* Au2SeBr6 [No. 15]: r²SCAN+rVV10 field gradient Vzz (Se) -3.79 ×10²¹ V/m², field gradient's asymmetry (Se) 1
* Tl2CdSnO6 (thallium cadmium tin oxide) [No. 146]: r²SCAN + spin-orbit coupling r2SCAN gap with the coupling 0.24 eV
* NbSiSb(100) slab [No. 129], 5.4 Å thick: r2SCAN density of states within about 0.2 eV of the Fermi level 0.708 states/eV per atom
* NaCu6InO8 (sodium copper indium oxide) [No. 200]: r2SCAN formation energy -0.99 eV per atom
* Sr8Fe2Ru2O13 (strontium iron ruthenium oxide) [No. 12]: r2SCAN mean field temperature 783 K, Curie Weiss temperature -709 K, magnon bandwidth 143 meV, fastest magnon speed 52 km/s
* Y3HfN4 [Cmmm]: r2SCAN bulk modulus 196 GPa
* intermetallic Ta2W5 [No. 166]: OFR2 density of states within about 0.4 eV of the Fermi level 0.418 states/eV per atom
* HfMnB4 [P6/mmm]: r2SCAN states at the Fermi level 0.12 per eV per atom
* Cd4ZnS3Se2 [Imm2]: PET-OMat-S+D3(BJ) (machine-learned potential) lowest optical phonon at the zone centre (negative if imaginary) 31.59 cm⁻¹, mean lattice thermal conductivity at 300 K 4.019 W/(m K), mean lattice thermal conductivity at 300 K with a single isotope of each element 4.090 W/(m K)
* Hf2NiRuSb2 (hafnium nickel ruthenium antimonide) [No. 122], temp. 600 K: r2SCAN median free path (heat carriers) 33 nm, median speed (heat carriers) 2.5 km/s, median lifetime (heat carriers) 11 ps
* BaGa2Al2 [I4/mmm]: r2SCAN bulk modulus 53 GPa
* KAlP2S7 [No. 5]: r2SCAN hole mass (at 2° from the normal to the bc plane) 2.0 m_e, hole mass (at 2° from c) 3.2 m_e, hole mass (along b) 4.8 m_e
* TmCo2B2C [I4/mmm]: r2SCAN mean interband ε2 from 800 to 2500 nm 34
* intermetallic Y3ScZn [No. 63]: r2SCAN volume 27.2 Å³ per atom
* Sr4BiPO(100) slab [No. 107], Sr4BiPO termination above Sr4BiPO: r²SCAN+rVV10 tensile surface stress averaged over directions 0.5 N/m
* intermetallic CaLaRh2 [No. 225]: r2SCAN volume 21.2 Å³ per atom
* bilayer with HfSSe on top of palladium diselenide: r²SCAN+rVV10 with HSE06 band edges electron barrier from the lower sheet into the upper -1.039 eV
* C4H4O2N2 [No. 2]: r²SCAN+rVV10 energy above hull 251 meV/atom, cohesive energy 4.95 eV/atom, density 1.74 g/cm³
* YTaN2 [Pnma], (111) surface, ending in N over Y, Ta, N, YTa and 4 N: r2SCAN work function 3.16 eV
* VPd2NiGe2 (vanadium palladium nickel germanide) [No. 11], (100) face, 6.2 Å thick: PBEsol work function 4.68 eV
* PtGeSe [No. 29], substitutional bromine impurity at the selenium site: r²SCAN with HSE06 band edges (remark: further charges may be stable) transition level above valence band (+1/0) 0.85 eV, transition level below conduction band (+1/0) 0.01 eV
* intermetallic Ni5PdAl2 [No. 123]: r2SCAN largest atomic moment 0.47 μB, magnetisation 0.21 T, size of the spin polarisation at Fermi level 58 %, lead of parallel spins over the best other order 8 meV per magnetic atom
* Pb4CdTe5 (lead cadmium telluride) [No. 12], at p = 1.5 GPa: PBEsol volume 31.1 Å³ per atom
* a-Sb5Se48Te47: r²SCAN+rVV10 (remark: a learned potential made the glass) density 5.20 g/cm³